Within HSE06 + SOC, AlGa7Sb8 (F-43m, no. 216) is found to have a carrier concentration n = p in the undoped material at 600 K of 6.5e+15 cm^-3 and a carrier concentration n = p in the undoped material at 900 K of 2e+17 cm^-3.
Within r2SCAN, AgAlZn2 (R-3m, no. 166) is found to have an ε″ (interband, 0.5 eV) of 90, an ε″ (interband, 0.75 eV) of 67, an ε″ (interband, 1 eV) of 67, an ε″ (interband, 1.25 eV) of 46, an ε″ (interband, 1.5 eV) of 36 and an ε″ (interband, 2 eV) of 25.
Within PBEsol, InNaO6Te2 (Pbca, no. 61) is found to have a heat of formation of -1.4 eV atom⁻¹.
Within r²SCAN with HSE06 band edges, O-site N in Lu2O6W (P212121, no. 19) (Wyckoff site 4a, x = 0.18, y = 0.64, z = 0.82) (remark: further charges may be stable) is found to have a 300 K emission peak width (FWHM) for capture of a CBM electron by the 0 charge state of 0.76 eV.
Co5Ir3 (C2/c, no. 15) was studied in r2SCAN, where its heat of formation equals 0.0 eV atom⁻¹.
Within r2SCAN, BCdLiO3 (P-1, no. 2) is found to have a wavenumber of the highest-lying longitudinal polar phonon of 1380 cm⁻¹.
LaO6Sr2Ta (C2/m, no. 12) was studied in PBEsol, where its softest optical mode frequency at q = 0 (negative if unstable) equals 33.62 cm⁻¹, its mean electronic dielectric constant ε_∞ equals 4.505 and its isotropically averaged refractive index n(λ → ∞) equals 2.123.
Within r2SCAN, Ba2Pt5Si (I4mm, no. 107) is found to have a Ba 5p electron count per atom (filled states) of 6.0, a barycentre of the filled part of the Ba 5p band referenced to the Fermi energy of -12.91 eV, a Pt 5d electron count per atom (filled states) of 9.2, a barycentre of the filled part of the Pt 5d band referenced to the Fermi energy of -2.65 eV, a Si 3p electron count per atom (filled states) of 2.9 and a barycentre of the filled part of the Si 3p band referenced to the Fermi energy of -3.79 eV.
Cl6Cs2LiNi (P-3m1, no. 164) was studied in r²SCAN+U+rVV10, where its mean atomic volume equals 26 Å³/atom.
Ge3S12Y4 (R3c, no. 161) was studied in r2SCAN, where its EFG tensor eigenvalue V_zz for Ge equals 4.87 ×10²¹ V/m², its Ge-site field-gradient asymmetry parameter equals 0.71, its modulus of the germanium nuclear quadrupole coupling e²Qq/h equals 23.1 MHz and its maximum germanium nuclear quadrupole resonance (NQR) frequency equals 3.68 MHz.
cotunnite-type Cl2Sn (Pnma, no. 62) was studied in r²SCAN+rVV10, where its CBM effective mass equals 0.86 m_e.
Within r2SCAN, Hf2Ti (Pnma, no. 62) is found to have a σ_abs/V for a small spherical nanoparticle in water at λ = 400–700 nm of 14 μm²/μm³ and a σ_abs/V for a small spherical nanoparticle in water at λ = 700–1350 nm of 3.9 μm²/μm³.
Sn3S4 (C2/m) was studied in r²SCAN+rVV10, where its ρ equals 4.34 g/cc, its signed distance to the hull of all other phases (positive above) equals 52 meV per atom and its cohesive energy equals 3.71 eV atom⁻¹.
A Ge-on-Mg antisite defect in GeMgN2 (Cm, no. 8) (2a site (0, 0, 0), in equilibrium with the host's decomposition products) was studied in r²SCAN with HSE06 band edges (remark: further charges may be stable), where its formation energy at the VBM for charge state +2 equals -1.73 eV.
Within r2SCAN, AuO2Sc (R-3m, no. 166) (temp. 600 K) is found to have a third-order force as a percentage of the second-order force for classical thermal displacements of 27, a percentage share of four-phonon interactions in the scattering of heat-conducting phonons of 20 and a percentage contribution of tunneling to thermal conductivity of 3.
CdCu2GeS2Se2 (Fmm2, no. 42) was studied in HSE06, where its lattice parameter a equals 7.958 angstrom, its lattice parameter b equals 8.022 angstrom, its lattice parameter c equals 10.87 angstrom, its ρ equals 5.111 g/cc, its average nearest-neighbor distance equals 2.342 angstrom and its min. S–1NN distance equals 2.258 angstrom.
P4/mbm V3B2(110) on P-3m1 Nd2O2Se(01-11) was studied in r²SCAN+rVV10 (remark: this method failed a lab check: work of separation), where its work of separation equals 1.84 J m-2.
C14 Laves phase Au2K (P63/mmc, no. 194) was studied in r2SCAN, where its DOS at E_F equals 0.22 per eV per atom.
Within r2SCAN, Br5ClLi6 (C2/m, no. 12) is found to have an E_hull of 11 meV per atom, a cohesive energy of 3.24 eV atom⁻¹ and a ρ of 3.31 g/cc.
Within r²SCAN+rVV10, AsTe5Y6 (C2/m, no. 12) is found to have a hyperbolic spectral bandwidth Δ(ħω) of 0.00 eV and an avg. Im ε_inter for λ from 800 to 2500 nm of 25.
ClSe2Tl5 (P4/ncc, no. 130) was studied in r2SCAN, where its r2SCAN-calculated gap in the absence of spin-orbit effects equals 0.61 eV.
Within r2SCAN, NbNi14Ta (P4/mmm, no. 123) is found to have a Ta 5d electron count per atom (filled states) of 4.1, a barycentre of the filled part of the Ta 5d band referenced to the Fermi energy of -3.65 eV, a Nb 4d electron count per atom (filled states) of 4.4, a barycentre of the filled part of the Nb 4d band referenced to the Fermi energy of -3.61 eV, a Ni 3d electron count per atom (filled states) of 8.8 and a barycentre of the filled part of the Ni 3d band referenced to the Fermi energy of -2.24 eV.
The (10-10) surface of Y5Pb3 (P63/mcm) was studied in r2SCAN, where its γ_surf equals 1.1 J m-2.
Within r2SCAN, β-O3Te is found to have a static relative permittivity of 13.
The (010) surface plane of CaO2Zn (Pna21, no. 33) (top layer O, then CaZn, O, O and CaZnO) was studied in r2SCAN, where its E_SS − E_V (filled surface states) equals 0.15 eV and its directionally averaged tensile surface stress equals 0.5 N/m.
Within r²SCAN with HSE06 band edges, K-site Ba in KO3P (P21/c, no. 14) (4e site (0.31, 0.74, 0.9)) is found to have a charge-state transition level (−1/+1) referenced to the VBM of 5.38 eV and a charge-state transition level (−1/+1) under the CBM of 1.66 eV.
(H3O)UVO6 (P21/c) was studied in r²SCAN+rVV10, where its CBM effective mass equals 5.60 m_e.
BaCs2F8Np (I-4m2, no. 119) was studied in r2SCAN, where its E_hull equals 27 meV per atom, its cohesive energy equals 4.97 eV atom⁻¹, its ρ equals 5.40 g/cc and its heat of formation with spin-orbit effects included equals -3.735 eV atom⁻¹.
Cd2InPd5 (I4/mmm, no. 139) was studied in r²SCAN+rVV10, where its net magnetization equals 0.0 μ_B/atom.
HfNSc2 (P63/mmc, no. 194) was studied in r2SCAN, where its ρ equals 6.62 g/cc, its signed distance to the hull of all other phases (positive above) equals 86 meV per atom, its cohesive energy equals 5.82 eV atom⁻¹ and its density of states at the Fermi level equals 0.59 per eV per atom.
Ag3SnTe4 (I-42m, no. 121) was studied in PBEsol + SOC, where its phonon cutoff energy equals 21 meV.
Within r²SCAN+U, FeMg2O4 (Cmmm, no. 65) (temp. 600 K) is found to have a κ_ph of 11 W/m·K, a lattice thermal conductivity κ_pure of isotopically pure material of 11 W/m·K, a phonon thermal conductivity for a grain size of 100 nm of 8.8 W/m·K, a lattice thermal diffusivity α_L of 2.9 mm²/s, a C_V/V of 3.71 MJ/(m³ K) and a heat-capacity-weighted phonon–phonon linewidth in per cent of frequency of 2.1.